| compound | space group | system | experimental value | theory | remark | result |
|---|---|---|---|---|---|---|
| HfMnGa₅ | P4/mmm | - | - | DFT-r2SCAN | - | plasma frequency 3.33 eV; √⟨v_F²⟩ 5.19 ×10⁵ m/s; ρλ 25.1 ×10⁻¹⁶ Ω m²; minimum plasma frequency 2.91 eV; Drude plasma energy (maximum over directions) 4.04 eV; resistivity–mean free path product along the best axis 18.0 ×10⁻¹⁶ Ω m² |
| CuAu₅ | Cmmm | - | - | DFT-r2SCAN | - | incompressibility 154 GPa |
| Sc₂BiTe | Pbcm | - | - | G0W0 from r2SCAN | - | inelastic lifetime τ of 2 eV electrons in the G0W0 approximation 2.07 fs; electron IMFP at 2 eV (G0W0) 0.4 nm; electron IMFP at 5 eV (G0W0) 0.6 nm; quasihole lifetime at 2 eV from one-shot GW 8.0 fs; G0W0 hole inelastic mean free path at 2 eV 1.7 nm |
| Gd₃ONTe₂ | Pnma | - | - | DFT-r2SCAN | - | magnetic moment 0.00 μB/atom |
| Na₂Mn(NH₂)₄ | P2₁/c | - | density 1.86 g/cm³ (single crystal, monoclinic, direct density measurement) | DFT-r2SCAN | - | formation energy relative to the convex hull 8 meV/atom; cohesive energy 3.28 eV/atom; mass density 1.96 g/cm^3 |
| Zr₂NiRh | P2₁/m | - | - | DFT-r2SCAN | - | color coordinate L* 79; CIELAB a* 0.00; CIELAB b* 6; CIELAB chroma C* 6 |
| magnesium germanium nitride | R3m | +2% (101̄0) biaxial strain | - | PBEsol on HSE06 bands+SOC | - | spherically averaged electron mobility μ_n (300 K) 786.5 cm²/(V s); mean electron mobility in the plane of strain at 300 K 755.7 cm²/(V s); μ_e,⊥(300 K) along the strain-plane normal 847.9 cm²/(V s); 300 K hole mobility μ_p, avg. over crystal directions 16.35 cm²/(V s); average hole mobility in the strained plane at 300 K 4.757 cm²/(V s); mobility of holes along the normal to the strained plane at T = 300 K 39.55 cm²/(V s) |
| Li₂TiV₃O₈ | R3̄m | - | - | r2SCAN+U | - | V/N 10.2 Å³/atom |
| Ca₁₂AuZn₆ | Im3̄ | - | - | DFT-r2SCAN | - | plasma frequency 2.14 eV; √⟨v_F²⟩ 2.63 ×10⁵ m/s; ρλ 31.9 ×10⁻¹⁶ Ω m² |
| Ca₂Cu₃AgSb₄ | P4̄m2 | - | - | DFT-r2SCAN | - | ε_1 at 633 nm 14; ε_2 at 633 nm 11 |
| C₈H₈Cl₂CoN₄S₂ | C2/c | - | - | DFT-HSE06 | - | calculated VBM–CBM gap 3.17 eV |
| cubic CdS (110) with a TiRu (110) overlayer | - | - | - | r2SCAN+rVV10 with HSE06 band edges | this method failed a lab check: a barrier's change between two metals on one substrate | electron barrier height -0.204 eV; hole barrier height 2.31 eV |